Simulation summary

We ran LDA on a neutral Y interstitial (Y_i) in Y8CN3 (R-3m, #166) (calculated in a cell of 48 atoms) and found that its density of states within about 0.4 eV of the Fermi level is 0.764 states/eV per atom.

We ran r2SCAN on Cu5Au6Zn (Immm, #71) and found that its field gradient Vzz (Zn) is -0.62 ×10²¹ V/m², its field gradient's asymmetry (Zn) is 0.33, its quadrupole coupling size (Zn) is 1.82 MHz and its highest NQR line (Zn) is 0.533 MHz.